At the r2SCAN+rVV10 level, Sn-119 Moessbauer spectrometry of SnTe2 [#72] shows a Sn Mössbauer shift δ (w.r.t. CaSnO3 or SnO2) of 1.87 mm/s, a quadrupole splitting ΔE_Q of Sn of -0.16 mm/s, a Sn-site V_zz of 1.97 ×10²¹ V/m² and an EFG asymmetry (Sn) of 0.23.
According to DFT (r2SCAN), Sn-119 Moessbauer spectrometry of BaPd3Sn2 [#183] has a Sn Mössbauer shift δ (w.r.t. CaSnO3 or SnO2) of 1.74 mm/s, a quadrupole splitting ΔE_Q of Sn of 1.21 mm/s, a Sn-site V_zz of -14.6 ×10²¹ V/m² and an EFG asymmetry (Sn) of 0.00.
According to DFT (r2SCAN), Sn-119 Moessbauer spectrometry of K4Cd2PbSn [#38] has a Sn Mössbauer shift δ (w.r.t. CaSnO3 or SnO2) of 2.07 mm/s, a quadrupole splitting ΔE_Q of Sn of 0.46 mm/s, a Sn-site V_zz of -5.06 ×10²¹ V/m² and an EFG asymmetry (Sn) of 0.75.
At the r2SCAN+rVV10 level, Sn-119 Moessbauer spectrometry of K3Na2SnBi3 [#73] shows a Sn Mössbauer shift δ (w.r.t. CaSnO3 or SnO2) of 2.02 mm/s, a quadrupole splitting ΔE_Q of Sn of 0.52 mm/s, a Sn-site V_zz of -6.00 ×10²¹ V/m² and an EFG asymmetry (Sn) of 0.57.
At the DFT (r2SCAN) level, the 119Sn Mössbauer spectrum of MgSnN2 [I-42d] shows a Sn Mössbauer shift δ (w.r.t. CaSnO3 or SnO2) of 0.93 mm/s, a quadrupole splitting ΔE_Q of Sn of 0.12 mm/s, a Sn-site V_zz of -1.44 ×10²¹ V/m² and an EFG asymmetry (Sn) of 0.00.
At the DFT (r2SCAN) level, Sn-119 Moessbauer spectrometry of NiSnGe [#216] shows a Sn Mössbauer shift δ (w.r.t. CaSnO3 or SnO2) of 1.91 mm/s and a quadrupole splitting ΔE_Q of Sn of 0.00 mm/s.